CrNdOS$_2$ (#12) | r2SCAN meta-GGA (remark: may be too low, without LO-TO splitting) | phonon cutoff frequency 573 cm^-1
AgNa$_3$O$_2$ (#72), H$_\text{i}$ | r2SCAN with HSE06 band edges | E(+/0) - E$_{VBM}$ 1.44 eV | E$_{CBM}$ - E(+/0) 0.84 eV | E(0/-) - E$_{VBM}$ 1.99 eV | E$_{CBM}$ - E(0/-) 0.28 eV